Task: estimate the r2SCAN+U result for CrTi(BO3)2 (space group R-3).
Answer: cell volume (hexagonal axes, 30 atoms) 272.1 Å³

Q: What does PBEsol+D3 give for Ba2Al4Si3As (space group P-4m2)?
A: The cell volume (10 atoms) is 214.8 Å³ and the volume per atom is 21.48 Å³.

Q: What does r2SCAN give for LuCuAs2 (space group P4/nmm)?
A: The cell volume is 143.1 Å³ and the number of atoms in the cell is 8.

Task: estimate the r2SCAN+rVV10 result for Zr2O2SeS (space group P4mm).
Answer: cell volume 95.46 Å³, number of formula units Z 1 and volume per atom 15.91 Å³